| compound | functional | remark | result |
|---|---|---|---|
| Im-3m Mo(100) on Fm-3m TiC(100) | r2SCAN+rVV10 | - | work of interfacial separation 5.22 J/m²; shortest film–substrate distance 2.08 Å; work function difference (Mo minus TiC) -0.557 eV |
| I-42d CdSnP2(110) on F-43m CdTe(110) | r2SCAN+rVV10 | - | work of interfacial separation 0.506 J/m²; shortest film–substrate distance 2.46 Å; interface dipole 0.581 eV |
| Fm-3m Au(111) on Ia-3 Lu2O3(100), fit 3 | r2SCAN+rVV10 | this method failed a lab check: work of separation | work of interfacial separation 1.15 J/m² |
| film of Fd-3m MgRh2O4 (110) on P21/m ZrS3 (001) | r2SCAN+rVV10 | - | work of interfacial separation 1.05 J/m²; shortest film–substrate distance 2.17 Å; interface dipole 0.03 eV |